Simulation summary

| compound | space group | method | result |
|---|---|---|---|
| PbGe4 | I-4m2 | PBE | unit-cell volume 553.2 Å³; number of formula units Z 4 |
| monoclinic rubidium metaphosphate (RbPO3) | P21/c, No. 14 | r²SCAN+rVV10 | unit-cell volume 321.4 Å³; number of atoms in the cell 20 |
| Zr3TiSb4 | P3m1 | SevenNet-l3i5 (machine-learned potential) | unit-cell volume 193.5 Å³; number of formula units Z 1 |
| rhombohedral GaInO3 | R3c, No. 161 | PBE | unit-cell volume (hexagonal axes) 348.6 Å³; number of atoms in the cell 30 |
| B2 CuZr | - | PBE | unit-cell volume (Z = 1) 34.98 Å³; volume per atom 17.49 Å³ |
| tetragonal MgN2Sc4Ti2Zn | I4/mmm, No. 139 | MACE-MPA-0 (machine-learned potential) | unit-cell volume 334.6 Å³; number of atoms in the cell 20 |
| trigonal CsInO6Zr2 | P-31m, No. 162 | r²SCAN+rVV10 | unit-cell volume 194.2 Å³; number of formula units Z 1 |
| trigonal As2MnNb | P-3m1, No. 164 | MACE-MPA-0 (machine-learned potential) | unit-cell volume (Z = 1) 67.78 Å³; volume per atom 16.95 Å³ |
| tetragonal Al5NbNi2 | I4/mmm, No. 139 | r2SCAN | unit-cell volume (Z = 2) 220.7 Å³ |
| rhombohedral CoO3V | R-3, No. 148 | r2SCAN | unit-cell volume (hexagonal axes) 293.8 Å³; number of atoms in the cell 30 |
| monoclinic Ge3Si2Te5 | Cm, No. 8 | r2SCAN | unit-cell volume 538.2 Å³; number of atoms in the cell 20 |
| orthorhombic InPd2Sb | Pmma, No. 51 | PBE | unit-cell volume (Z = 2) 156.5 Å³ |
| NiAs-type magnesium telluride | P63/mmc, No. 194 | BEEF-vdW | unit-cell volume (4 atoms) 108.2 Å³; volume per atom 27.05 Å³ |
| Cs2AgFeCl6 | Cm | r²SCAN+U+rVV10 | unit-cell volume (40 atoms) 1070 Å³ |
| Pd4AuSn | C2/m | PBEsol | unit-cell volume 188.5 Å³; number of atoms in the cell 12 |
| tetragonal CuK2O2 | I4/mmm, No. 139 | SevenNet-0 (machine-learned potential) | unit-cell volume 203.4 Å³; number of atoms in the cell 10 |